{"compound": "ZrGe2 on BeTe(001)", "method": "DFT-r2SCAN", "interface energy E_int [J m-2]": 0.21}
{"compound": "Pd3Pt5", "space_group": "P4/mmm", "method": "DFT-r2SCAN", "Drude plasma frequency [eV]": 6.95, "r.m.s. Fermi speed [×10⁵ m/s]": 4.17, "ρλ [×10⁻¹⁶ Ω m²]": 5.21, "ω_p,min [eV]": 6.57, "largest intraband plasma frequency [eV]": 7.13, "resistivity–mean free path product along the best axis [×10⁻¹⁶ Ω m²]": 4.90}
{"compound": "Nb5Si2P", "space_group": "I4/mcm", "method": "DFT-r2SCAN", "ħω_p (intraband, unscreened) [eV]": 4.65, "smallest principal Drude plasma energy ħω_p [eV]": 4.53, "lowest plasmon energy [eV]": 20.58, "−ε′/ε″ (633 nm)": 0.03, "solar absorptance α_s (opaque) [%]": 39, "visible light transmittance of a 10 nm film [%]": 25}
{"compound": "orthorhombic chromium antimonate (CrSbO4)", "space_group": "Cmmm", "method": "r²SCAN+U", "shortest Sb–O distance [Å]": 1.95, "shortest Cr–O distance [Å]": 1.98}